Calculated properties

Formula & Symmetry & System & Method & Remark & Magnetic moment per atom [μ_B/atom] \\
\hline
CrSn$_2$O$_6$ (chromium tin oxide) & P4$_2$/mnm, tetragonal & uniaxial strain ∥ [110]: -2.4% & HSE06 & - & 0.22 \\
ZnBaOSe & Cmcm, orthorhombic & - & r2SCAN & - & 0.00 \\
Nb-Be compound Nb$_2$Be$_{17}$ & R-3m, rhombohedral & - & r2SCAN & - & 0.00 \\
Gd$_3$AlTa$_4$O$_{12}$ (gadolinium aluminum tantalum oxide) & Pm, monoclinic & - & HSE06 & the magnetic order is undecided & 0.35 \\
Ba4NpZr3O12 & Im-3m & - & r2SCAN+U & - & 0.00 \\
Y-Sc-Al compound YSc$_2$Al & Immm, orthorhombic & - & r2SCAN & - & 0.00 \\
Ti$_{12}$Al$_3$Si (titanium aluminum silicide) & Pmmm, orthorhombic & - & r2SCAN & - & 0.07 \\
V2Pd3 & Cmcm & (001) surface, 6.5 Å film & PBEsol & doubtful & 0.20 \\